DFT results

PET-MAD-S 1.6 (machine-learned potential) gives tetragonal Ga2In4Sb3As3 (space group P-4m2) a bulk elastic modulus of 51 GPa.
DFT (r2SCAN) gives Zr3PdCu2 (space group P4/mmm) a magnitude of the Cu quadrupole coupling constant of 6.78 MHz and a highest pure quadrupole resonance frequency of copper of 3.39 MHz.
r2SCAN+rVV10 predicts that Ga2TeS2 (space group Cc) (at 300 K) has a lattice component of thermal conductivity (κl) of 4.3 W m⁻¹ K⁻¹, a phonon thermal conductivity of the isotopically pure crystal of 4.4 W m⁻¹ K⁻¹, a κ_lat (grain size 100 nm) of 2.3 W m⁻¹ K⁻¹, a phonon thermal diffusivity Dph of 2.9 mm²/s, a volumetric heat capacity at constant volume of 1.50 MJ/(m³ K) and an anharmonic phonon linewidth as a percentage of phonon frequency (weighted by heat capacity) of 1.4.
HSE06 + SOC gives AlAs0.8125Sb0.1875/In0.0625Al0.9375As on InP(001) a conduction band offset Ec(In0.0625Al0.9375As) − Ec(AlAs0.8125Sb0.1875) of 0.006 eV, a valence band offset Ev(AlAs0.8125Sb0.1875) − Ev(In0.0625Al0.9375As) of 0.162 eV, a calculated band gap Eg of AlAs0.8125Sb0.1875 of 1.491 eV and a calculated band gap Eg of In0.0625Al0.9375As of 1.660 eV.
PBEsol+DMFT predicts that TaMoAu2 (space group Cmmm) has a max. long-lived d moment (PM state) of 0.206 Bohr magnetons, an instantaneous d-shell moment (maximum over sites) of 1.773 Bohr magnetons and a quasiparticle mass enhancement 1/Z of 1.094.
DFT (r2SCAN) predicts that Cs4LiPu3O12 (space group Fmm2) has a conduction-band density-of-states effective mass of 7.2 m_0, an effective density of states at the conduction band edge at 300 K of 4.9e+20 per cm³, an energy offset of the next same-spin conduction band of 0.00 eV, a hole DOS effective mass of 15 m_0, an effective density of states at the valence band edge at 300 K of 1.5e+21 per cm³ and a spacing between the uppermost valence band and the next one of like spin of 0.03 eV.
DFT (PBEsol) gives the (20-21) face of H-phase AlTi2C a surface energy γ of 2.31 J m⁻².
rev-vdW-DF2 gives tetragonal Pd4Zr3As4 (space group I-42m) a heat of formation of -0.69 eV atom⁻¹.
DFT (r2SCAN) gives tetragonal Ho4PS3 (space group I4/mmm) a heat of formation of -2.22 eV atom⁻¹.
DFT (r2SCAN) predicts that amorphous Fe0.75B0.25 (remark: a learned potential made the glass) has a mass density of 7.258 g/cm³, a ⟨CN⟩ of 12.06, a bond length averaged over all bonds of 2.441 angstrom and a per-atom formation energy of -0.001 eV atom⁻¹.
hybrid DFT (HSE06) gives tetragonal CrGePO (space group P4/nmm) a calculated bandgap of 0.00 eV.
MACE-MPA-0 (machine-learned potential) gives tetragonal MnLi2Cl4 (space group I-42m) a heat of formation of -1.63 eV atom⁻¹.
DFT (r2SCAN) predicts that monoclinic Pd3Mg9La (space group C2/m) has a real part of the dielectric constant at a wavelength of 633 nm of -12 and an imaginary permittivity ε″ at 633 nm of 14.
r2SCAN+U gives orthorhombic FeNa2KO3 (space group Pnma) a bulk elastic modulus of 61 GPa.
DFT-LDA gives CaO3 (space group Aea2) a volume per atom of 11.3 Å³ per atom.
rVV10 predicts that Pt3TeSSe4 (space group P3m1) has a lowest optical-branch frequency at the BZ center (negative for an imaginary mode) of 27.72 1/cm.